When rhombohedral Y<sub>4</sub>Au<sub>2</sub>ZnGa (R-3m, No. 166) is calculated with HSE06, the unit cell volume (hexagonal axes, Z = 3) is 559.4 Å³. We ran r2SCAN on trigonal Pb<sub>6</sub>SSe<sub>4</sub>Te (P3m1, No. 156) and found that its unit cell volume (12 atoms) is 357.9 Å³ and its volume per atom is 29.82 Å³. We ran PBE+D3(BJ) on trigonal AuSbAsCl (P3m1, No. 156) and found that its unit cell volume is 203.3 Å³, its number of formula units Z is 2 and its volume per atom is 25.41 Å³. When orthorhombic Ag<sub>2</sub>ICl<sub>2</sub> (Immm, No. 71) is calculated with r2SCAN+rVV10, the unit cell volume (10 atoms) is 260.7 Å³ and the volume per atom is 26.07 Å³. When NaBaGa3N4 (P2/m) is calculated with r2SCAN, the unit cell volume (Z = 2) is 246.2 Å³. When orthorhombic HAuO<sub>2</sub> (Pmn2<sub>1</sub>, No. 31) is calculated with PBE, the unit cell volume (8 atoms) is 105.4 Å³ and the volume per atom is 13.18 Å³. We ran r2SCAN on hexagonal Os<sub>7</sub>B<sub>3</sub> (P6<sub>3</sub>mc, No. 186) and found that its unit cell volume (Z = 2) is 234.4 Å³. When monoclinic CoCu<sub>2</sub>Au<sub>3</sub>In<sub>6</sub> (P2/m, No. 10) is calculated with SevenNet-0 (machine-learned potential), the unit cell volume (Z = 1) is 253.2 Å³. We ran r2SCAN+rVV10 on defect chalcopyrite HgAl<sub>2</sub>Te<sub>4</sub> and found that its unit cell volume is 451.6 Å³ and its number of atoms in the cell is 14. When tetragonal NiCu (I4<sub>1</sub>/amd, No. 141) is calculated with PET-OMat-S (machine-learned potential), the unit cell volume is 89.47 Å³ and the number of formula units Z is 4. When rhombohedral Co<sub>6</sub>NiPdSi<sub>8</sub> (R3, No. 146) is calculated with PBEsol, the unit cell volume (hexagonal axes) is 528.5 Å³, the number of formula units Z is 3 and the volume per atom is 11.01 Å³. When Pb3Mg2S5 (R-3m) is calculated with r2SCAN, the unit cell volume (hexagonal axes) is 689.0 Å³ and the number of formula units Z is 3. When hexagonal CaBi (P6<sub>3</sub>/mmc, No. 194) is calculated with r2SCAN+SOC, the unit cell volume is 138.8 Å³ and the number of atoms in the cell is 4. We ran r2SCAN on tetragonal NaScCoH<sub>5</sub> (P4/nmm, No. 129) and found that its unit cell volume is 149.4 Å³, its number of formula units Z is 2 and its volume per atom is 9.340 Å³. We ran PET-OMat-S (machine-learned potential) on orthorhombic VTiGe<sub>2</sub> (Immm, No. 71) and found that its unit cell volume is 123.0 Å³ and its number of atoms in the cell is 8. We ran SevenNet-0 (machine-learned potential) on hexagonal Mn<sub>2</sub>CO (P-6m2, No. 187) and found that its unit cell volume (Z = 1) is 41.49 Å³. When orthorhombic FeCoNi<sub>2</sub> (Pmm2, No. 25) is calculated with MACE-MPA-0 (machine-learned potential), the unit cell volume (8 atoms) is 89.75 Å³. When hexagonal LaY (P-6m2, No. 187) is calculated with SevenNet-0 (machine-learned potential), the unit cell volume (Z = 1) is 69.86 Å³ and the volume per atom is 34.93 Å³. We ran r2SCAN+rVV10 on trigonal Ga<sub>3</sub>AlSe<sub>3</sub>S (P3m1, No. 156) and found that its unit cell volume is 381.3 Å³ and its number of atoms in the cell is 16. When BaBr6 (I4/mcm) is calculated with r2SCAN, the unit cell volume (Z = 4) is 1062 Å³. We ran r2SCAN on hexagonal Re<sub>3</sub>Ni<sub>4</sub>Ir (P-6m2, No. 187) and found that its unit cell volume (8 atoms) is 101.8 Å³. When monoclinic CsMn<sub>4</sub>NCl<sub>6</sub> (Pm, No. 6) is calculated with r2SCAN+U+rVV10, the unit cell volume is 294.2 Å³ and the number of atoms in the cell is 12. We ran HSE06 on triclinic Cu<sub>4</sub>Mo<sub>5</sub>O<sub>17</sub> (P-1, No. 2) and found that its unit cell volume (52 atoms) is 646.9 Å³. When monoclinic Co<sub>6</sub>SiGe<sub>3</sub> (Cm, No. 8) is calculated with PBEsol, the unit cell volume is 242.4 Å³, the number of atoms in the cell is 20 and the volume per atom is 12.12 Å³.